DFT results

formula, space group, theory, photon energy hν at the 1 per micron onset of direct absorption [eV], theoretical onset–gap separation (E_onset − E_gap) [eV], photon energy hν at the 10 per micron onset of direct absorption [eV], direct absorption coefficient at 589 nm [per μm], ideal solar conversion efficiency of a 0.5 micron thick PV cell without phonon-assisted absorption [%]
CaBeCl4, #141, r²SCAN shifted to the HSE06 gap, 7.49, 0.02, 7.55, 0.00, 0.0
KNaBeF4, #11, r²SCAN shifted to the HSE06 gap, 9.67, 0.28, 10.22, 0.00, 0.0
Ba2CoCl6, #14, r²SCAN+U+rVV10 shifted to the HSE06 gap, 4.47, 0.19, 5.94, 0.00, 0.0
EuBrCl, Pnma, r²SCAN+rVV10 shifted to the HSE06 gap, 3.39, 0.13, 4.44, 0.00, 1.7